r2SCAN predicts that Pd₅CuSb (space group P4/mmm) has a reflectivity at 450 nm of 56 %, a reflectivity at 550 nm of 58 %, a reflectivity at 633 nm of 60 % and a reflectivity at 650 nm of 60 %.

r2SCAN predicts that Mg5Ag2Ga (space group Pbam) has a reflectivity at 450 nm of 80 %, a reflectivity at 550 nm of 81 %, a reflectivity at 633 nm of 80 % and a reflectivity at 650 nm of 80 %.

r2SCAN predicts that URu₃B₂ (space group P6/mmm) has a reflectivity at 450 nm of 56 %, a reflectivity at 550 nm of 56 %, a reflectivity at 633 nm of 57 % and a reflectivity at 650 nm of 58 %.

r2SCAN predicts that Zn3Al5 (space group P4/mmm) has a reflectivity at 450 nm of 88 %, a reflectivity at 550 nm of 87 %, a reflectivity at 633 nm of 82 % and a reflectivity at 650 nm of 81 %.

r2SCAN gives IrPtB (space group P2₁/m) a reflectivity at 450 nm of 53 %, a reflectivity at 550 nm of 61 %, a reflectivity at 633 nm of 67 % and a reflectivity at 650 nm of 68 %.

r2SCAN predicts that Y3Rh2IrSn3 (space group P-62m) has a reflectivity at 450 nm of 47 %, a reflectivity at 550 nm of 47 %, a reflectivity at 633 nm of 45 % and a reflectivity at 650 nm of 44 %.

r2SCAN+rVV10 predicts that Ca₃SbP (space group Pmma) has a reflectivity at 450 nm of 38 %, a reflectivity at 550 nm of 37 %, a reflectivity at 633 nm of 33 % and a reflectivity at 650 nm of 33 %.

r2SCAN predicts that TaPd₆Sn (space group P4/mmm) has a reflectivity at 450 nm of 59 %, a reflectivity at 550 nm of 63 %, a reflectivity at 633 nm of 60 % and a reflectivity at 650 nm of 61 %.

r2SCAN+U gives MnRhO₄ (space group I4₁md) a reflectivity at 450 nm of 29 %, a reflectivity at 550 nm of 32 %, a reflectivity at 633 nm of 33 % and a reflectivity at 650 nm of 33 %.

r2SCAN gives LaCuGa (space group P6₃/mmc) a reflectivity at 450 nm of 41 %, a reflectivity at 550 nm of 40 %, a reflectivity at 633 nm of 53 % and a reflectivity at 650 nm of 57 %.

r2SCAN predicts that RuB₄ (space group Pmmn) has a reflectivity at 450 nm of 42 %, a reflectivity at 550 nm of 45 %, a reflectivity at 633 nm of 41 % and a reflectivity at 650 nm of 41 %.

r2SCAN gives Ag₂TeO₄ (space group Fddd) a reflectivity at 450 nm of 17 %, a reflectivity at 550 nm of 20 %, a reflectivity at 633 nm of 19 % and a reflectivity at 650 nm of 19 %.

r2SCAN predicts that CoGe₂ (space group Cmce) has a reflectivity at 450 nm of 48 %, a reflectivity at 550 nm of 46 %, a reflectivity at 633 nm of 42 % and a reflectivity at 650 nm of 42 %.

r2SCAN gives SrNiRuP₂ (space group I-4m2) a reflectivity at 450 nm of 37 %, a reflectivity at 550 nm of 41 %, a reflectivity at 633 nm of 46 % and a reflectivity at 650 nm of 47 %.

r2SCAN predicts that Au2AgIn (space group Fm-3m) has a reflectivity at 450 nm of 74 %, a reflectivity at 550 nm of 68 %, a reflectivity at 633 nm of 68 % and a reflectivity at 650 nm of 69 %.

r2SCAN predicts that Cu₃HfS₄ (space group Amm2) has a reflectivity at 450 nm of 35 %, a reflectivity at 550 nm of 33 %, a reflectivity at 633 nm of 27 % and a reflectivity at 650 nm of 26 %.

r2SCAN gives WNi2Si3 (space group Pmc21) a reflectivity at 450 nm of 43 %, a reflectivity at 550 nm of 46 %, a reflectivity at 633 nm of 47 % and a reflectivity at 650 nm of 47 %.

r2SCAN predicts that Ba2Sr2Pd (space group P4/mmm) has a reflectivity at 450 nm of 32 %, a reflectivity at 550 nm of 56 %, a reflectivity at 633 nm of 67 % and a reflectivity at 650 nm of 65 %.

r2SCAN gives Y5RuIr2 (space group Pbam) a reflectivity at 450 nm of 54 %, a reflectivity at 550 nm of 52 %, a reflectivity at 633 nm of 52 % and a reflectivity at 650 nm of 52 %.

r2SCAN+rVV10 gives Ba₃Ta₂S₇ (space group I4/mmm) a reflectivity at 450 nm of 29 %, a reflectivity at 550 nm of 22 %, a reflectivity at 633 nm of 16 % and a reflectivity at 650 nm of 15 %.

r2SCAN gives Ba₉Pb₃N₂ (space group P-3m1) a reflectivity at 450 nm of 43 %, a reflectivity at 550 nm of 47 %, a reflectivity at 633 nm of 46 % and a reflectivity at 650 nm of 44 %.

r2SCAN predicts that HfZrTiPd4P4 (space group Pm) has a reflectivity at 450 nm of 47 %, a reflectivity at 550 nm of 51 %, a reflectivity at 633 nm of 53 % and a reflectivity at 650 nm of 53 %.

r2SCAN predicts that Mo₄N₃ (space group Imm2) has a reflectivity at 450 nm of 50 %, a reflectivity at 550 nm of 54 %, a reflectivity at 633 nm of 55 % and a reflectivity at 650 nm of 56 %.

r2SCAN gives Ta₆MnSn₂ (space group P-62m) a reflectivity at 450 nm of 51 %, a reflectivity at 550 nm of 53 %, a reflectivity at 633 nm of 54 % and a reflectivity at 650 nm of 54 %.